amorphous 48.1In2O3–32.6GeO2–19.3HfO2 (mol%) | r2SCAN+rVV10 (remark: a learned potential made the glass; this method failed its lab check; its conductivities tend to be low) | thermal conductivity (Allen-Feldman, 600 K): 0.836 W/m-K
amorphous Ge37As26Ga6S31 | r2SCAN+rVV10 (remark: a learned potential made the glass; this method failed its lab check; its conductivities tend to be low) | thermal conductivity (Allen-Feldman, 100 K): 0.213 W/m-K | thermal conductivity (Allen-Feldman, 150 K): 0.234 W/m-K | thermal conductivity (Allen-Feldman, 200 K): 0.244 W/m-K | thermal conductivity (Allen-Feldman, 250 K): 0.248 W/m-K | thermal conductivity (Allen-Feldman, 400 K): 0.254 W/m-K | thermal conductivity (Allen-Feldman, 500 K): 0.256 W/m-K
amorphous 80SnO2–14ZrO2–6ZnO (mol%) | r2SCAN+rVV10 (remark: a learned potential made the glass; this method failed its lab check; its conductivities tend to be low) | thermal conductivity (Allen-Feldman, 100 K): 0.438 W/m-K | thermal conductivity (Allen-Feldman, 150 K): 0.596 W/m-K | thermal conductivity (Allen-Feldman, 200 K): 0.708 W/m-K | thermal conductivity (Allen-Feldman, 250 K): 0.787 W/m-K | thermal conductivity (Allen-Feldman, 400 K): 0.912 W/m-K | thermal conductivity (Allen-Feldman, 500 K): 0.950 W/m-K
amorphous Sb43Se57 | r2SCAN+rVV10 (remark: a learned potential made the glass; this method failed its lab check; its conductivities tend to be low) | thermal conductivity (Allen-Feldman, 600 K): 0.198 W/m-K
amorphous 84.4ZnO–15.6Al2O3 (mol%) | r2SCAN+rVV10 (remark: a learned potential made the glass; this method failed its lab check; its conductivities tend to be low) | thermal conductivity (Allen-Feldman, 100 K): 0.435 W/m-K | thermal conductivity (Allen-Feldman, 150 K): 0.562 W/m-K | thermal conductivity (Allen-Feldman, 200 K): 0.649 W/m-K | thermal conductivity (Allen-Feldman, 250 K): 0.709 W/m-K | thermal conductivity (Allen-Feldman, 400 K): 0.804 W/m-K | thermal conductivity (Allen-Feldman, 500 K): 0.834 W/m-K
amorphous Si0.59Al0.41O0.568N0.818 | r2SCAN+rVV10 (remark: a learned potential made the glass; this method failed its lab check; its conductivities tend to be low) | thermal conductivity (Allen-Feldman, 100 K): 0.495 W/m-K | thermal conductivity (Allen-Feldman, 150 K): 0.793 W/m-K | thermal conductivity (Allen-Feldman, 200 K): 1.02 W/m-K | thermal conductivity (Allen-Feldman, 250 K): 1.19 W/m-K | thermal conductivity (Allen-Feldman, 400 K): 1.49 W/m-K | thermal conductivity (Allen-Feldman, 500 K): 1.60 W/m-K
amorphous Sb54Ge13Te33 | r2SCAN+rVV10 (remark: a learned potential made the glass; this method failed its lab check; its conductivities tend to be low) | thermal conductivity (Allen-Feldman, 600 K): 0.163 W/m-K
amorphous B74Si17O9 (2.063 g/cm3) | r2SCAN+rVV10 (remark: a learned potential made the glass; this method failed its lab check; its conductivities tend to be low) | thermal conductivity (Allen-Feldman, 600 K): 1.06 W/m-K
amorphous C48Si27H15N10 (2.221 g/cm3) | r2SCAN+rVV10 (remark: a learned potential made the glass; this method failed its lab check; its conductivities tend to be low) | thermal conductivity (Allen-Feldman, 600 K): 1.13 W/m-K
amorphous 75.8HfO2–24.2Ta2O5 (mol%) | r2SCAN+rVV10 (remark: a learned potential made the glass; this method failed its lab check; its conductivities tend to be low) | thermal conductivity (Allen-Feldman, 100 K): 0.390 W/m-K | thermal conductivity (Allen-Feldman, 150 K): 0.532 W/m-K | thermal conductivity (Allen-Feldman, 200 K): 0.643 W/m-K | thermal conductivity (Allen-Feldman, 250 K): 0.725 W/m-K | thermal conductivity (Allen-Feldman, 400 K): 0.866 W/m-K | thermal conductivity (Allen-Feldman, 500 K): 0.911 W/m-K
amorphous Ti30Nb27Zr24Si19 oxide | r2SCAN+rVV10 (remark: a learned potential made the glass; this method failed its lab check; its conductivities tend to be low) | thermal conductivity (Allen-Feldman, 100 K): 0.436 W/m-K | thermal conductivity (Allen-Feldman, 150 K): 0.614 W/m-K | thermal conductivity (Allen-Feldman, 200 K): 0.742 W/m-K | thermal conductivity (Allen-Feldman, 250 K): 0.835 W/m-K | thermal conductivity (Allen-Feldman, 400 K): 0.994 W/m-K | thermal conductivity (Allen-Feldman, 500 K): 1.05 W/m-K
amorphous Ta52Ba19Ti17Ge12 oxide | r2SCAN+rVV10 (remark: a learned potential made the glass; this method failed its lab check; its conductivities tend to be low) | thermal conductivity (Allen-Feldman, 100 K): 0.324 W/m-K | thermal conductivity (Allen-Feldman, 150 K): 0.429 W/m-K | thermal conductivity (Allen-Feldman, 200 K): 0.505 W/m-K | thermal conductivity (Allen-Feldman, 250 K): 0.561 W/m-K | thermal conductivity (Allen-Feldman, 400 K): 0.656 W/m-K | thermal conductivity (Allen-Feldman, 500 K): 0.688 W/m-K
amorphous Hf0.62Sr0.38O1.178N0.295 | r2SCAN+rVV10 (remark: a learned potential made the glass; this method failed its lab check; its conductivities tend to be low) | thermal conductivity (Allen-Feldman, 600 K): 0.757 W/m-K